r2SCAN+rVV10 gives VN (100) grown on AlB2 (10-12) an ideal work of separation (W_sep) of 1.30 J/m^2, a smallest cross-interface atomic separation of 1.99 angstrom and a contact potential difference Φ(film) − Φ(substrate) of -0.10 eV.